Calculated properties

- Sr5Ga6O14 (space group P21/c), Mg on Ga's site, site 4e at 0.27 0.09 0.75: r²SCAN with HSE06 band edges zero phonon line (electron capture at charge 0) 3.39 eV, relaxation energy (electron capture at charge 0) 1.38 eV, mean phonon energy (electron capture at charge 0) 51 meV, lower bound on the Huang Rhys factor (electron capture at charge 0) 27.3, classical barrier to nonradiative capture (electron capture at charge 0) 0.72 eV, emission peak if radiative (electron capture at charge 0) 2.00 eV
- Cd2Re3Ti5 (space group #99): r²SCAN+rVV10 (remark: the magnetic order is undecided) net moment 0.14 μB/atom
- LuAlTeS2 (space group P-3m1): HSE06+D3 net moment 0.00 μB/atom
- La3Te4 (space group #220), (321) slab: DFT (PBEsol) surface energy 0.60 J/m2
- ordered Rb2AuI0.5Br0.5 (space group #10): r²SCAN+rVV10 mean electron mass 0.56 m_e
- AgPt5Si (space group #123): DFT (r2SCAN) superconducting gap 0.052 meV, London penetration depth 39 nm, coherence length 1600 nm, Sommerfeld coefficient with phonon enhancement 17 mJ/(K² mol of formula units), states of both spins at Fermi level 0.70 per eV per atom, plasma energy 6.1 eV
- Au2Br6Mn (space group #15): r²SCAN+U+rVV10 nearest neighbours (Au–Br) 2.46 Å, nearest neighbours (Mn–Br) 2.46 Å
- C5N4 (space group #161): PBEsol+D3(BJ) theoretical band gap 5.53 eV
- ordered Ga0.5Al0.5BAs2 (space group #8): DFT (PBEsol) bulk modulus 96 GPa
- GaGeSr (space group #194), (11-28) slab: DFT (r2SCAN) work function 3.47 eV
- Ba2H4Pd (space group #62), electron carriers: HSE06+SOC Seebeck coefficient at 900 K (doping 1e+18 per cm³) -736 μV/K, Seebeck coefficient at 900 K (doping 1e+19 per cm³) -538 μV/K, Seebeck coefficient at 900 K (doping 1e+20 per cm³) -342 μV/K, Seebeck coefficient at 900 K (doping 1e+21 per cm³) -163 μV/K
- HfMgO3 (space group #99): DFT-LDA mean electron mass 0.40 m_e
- AlPSZn (space group #160): DFT (PBEsol) energy of formation -0.71 eV/atom
- ordered Sc0.25Al0.75N (space group #160), (0001) plane strained biaxially by +1.5%: r²SCAN+D3(BJ)-ATM theoretical band gap 3.52 eV
- Au2BaSiTe4 (space group #23), 300 K: r²SCAN+rVV10 lattice thermal conductivity within one 100 nm grain (a) 0.69 W/(m K), lattice thermal conductivity within one 100 nm grain (b) 0.29 W/(m K), lattice thermal conductivity within one 100 nm grain (c) 0.51 W/(m K)
- MnFeZn4 (space group Immm): MACE-MPA-0 (machine-learned potential) shear modulus (Hill average) 44.24 GPa, Young's modulus (Hill average) 114.6 GPa, Poisson's ratio (Hill average) 0.296, longitudinal speed of sound in a polycrystal 4.527 km/s, transverse speed of sound in a polycrystal 2.438 km/s, elastic Debye temperature 337.4 K
- La3YAl2 (space group Pmc21): DFT (r2SCAN) energy of formation -0.30 eV/atom
- wendwilsonite (Ca2Mg(AsO4)2·2H2O): DFT (r2SCAN) energy above hull 0.0 meV/atom, cohesive energy 4.61 eV/atom, density 3.47 g/cm³; vs experiment: Ca2Mg(AsO4)2(H2O)2 (talmessite, P-1): density 3.5 g/cm³
- AlB2-type Al2Th: DFT (r2SCAN) net moment 0.00 μB/atom
- Ba3Te2 (space group R-3m): r²SCAN+rVV10 mean interband ε2 from 800 to 2500 nm 4.0
- Fe5Pt2Rh (space group #156): DFT (PBEsol) net moment 1.78 μB/atom
- TaAl2 (space group Pnma): DFT (r2SCAN) field gradient Vzz (Ta) -6.42 ×10²¹ V/m², field gradient's asymmetry (Ta) 0.02, quadrupole coupling size (Ta) 492 MHz, highest NQR line (Ta) 105 MHz
- La5Sb3 (space group #193): r²SCAN+rVV10 log moment slope with log volume 2.65, hydrostatic bulk modulus 58.1 GPa
- CoPt (space group #129): DFT-LDA lowest optical phonon at the zone centre (negative if imaginary) 92.49 cm⁻¹